Simulation summary

compound & symmetry & theory & result \\
\hline
chalcopyrite ZnGeAs2 & I-42d & r2SCAN & conventional cell volume 360.9 Å³; number of atoms in the cell 16; volume per atom 22.56 Å³ \\
V$_{4}$C$_{2}$P & Cmcm, no. 63 & r2SCAN & cell volume V (28 atoms) 298.5 Å³ \\
NiAs-type AuSn & - & SevenNet-l3i5 (machine-learned potential) & unit cell volume (Z = 2) 95.52 Å³ \\
SrCdW$_{2}$O$_{8}$ (strontium cadmium tungsten oxide) & I-4, no. 82 & PBEsol & unit cell volume (Z = 2) 321.4 Å³; volume per atom 13.39 Å³ \\
InSbSSe$_{2}$ & P3m1, no. 156 & LDA & conventional cell volume 120.6 Å³; number of atoms in the cell 5; volume per atom 24.12 Å³ \\
Os-Au compound OsAu$_{5}$ & Cmmm, no. 65 & HSE06 & unit-cell volume 202.3 Å³; number of atoms in the cell 12 \\
InGaAs$_{2}$ (indium gallium arsenide) & P3m1, no. 156 & PBE+D3(BJ) & volume of the unit cell 103.8 Å³; number of formula units Z 1 \\
Ti2WPd3Ge3 & Amm2 & HSE06 & conventional cell volume (Z = 2) 274.8 Å³ \\
YZr$_{2}$N$_{3}$ (yttrium zirconium nitride) & I4/mmm, no. 139 & PET-MAD-S 1.6 (machine-learned potential) & unit cell volume 154.6 Å³; number of atoms in the cell 12 \\
ZrSn$_{3}$TeSe$_{7}$ & Pm, no. 6 & rVV10 & volume of the unit cell 336.0 Å³; number of formula units Z 1; volume per atom 28.00 Å³ \\
La$_{6}$Al$_{3}$S$_{14}$ (lanthanum aluminum sulfide) & P3, no. 143 & r2SCAN & conventional cell volume 540.7 Å³; number of atoms in the cell 23 \\
LaNiPuS$_{4}$ (lanthanum nickel plutonium sulfide) & P2$_{1}$/m, no. 11 & r2SCAN & unit cell volume (14 atoms) 292.3 Å³ \\
SrBi$_{2}$NiSe$_{5}$ (strontium bismuth nickel selenide) & P2$_{1}$/m, no. 11 & r2SCAN & unit cell volume 1024 Å³; number of atoms in the cell 36; volume per atom 28.45 Å³ \\
pyrite-type MgSe$_{2}$ & - & BLYP & unit cell volume (12 atoms) 291.6 Å³; volume per atom 24.30 Å³ \\
Sr-Pt-Zn compound Sr$_{2}$PtZn & R3m, no. 160 & PBEsol & volume of the conventional unit cell (hexagonal axes) 383.0 Å³; number of formula units Z 3 \\
Cr-Ir compound CrIr & P4/mmm, no. 123 & r2SCAN & unit cell volume 25.77 Å³; number of atoms in the cell 2 \\